Computed values

r2SCAN+rVV10 predicts that tetragonal Cu2InAlTe4 in I-42m, No. 121 (at 300 K) has a median free path (heat carriers) of 190 nm, a median speed (heat carriers) of 1.9 km/s and a median lifetime (heat carriers) of 93 ps.

PBEsol predicts that hexagonal CePd2Zn3 in P6/mmm, No. 191 (on the lattice of CeFe2Zn3) has a mean distance to the nearest neighbour of 2.580 Å and a mean distance from the Pd site to its 12 nearest neighbours of 2.721 Å.